We ran DFT-r2SCAN on AgCu2TaS4 (P-42m) and found that its electronic permittivity is 5.31, its ionic permittivity is 0.36, its refractive index is 2.30, its birefringence is 0.117, its reflectance below the gap is 0.156 and its electronic polarisability is 25.8 Å³ per formula unit.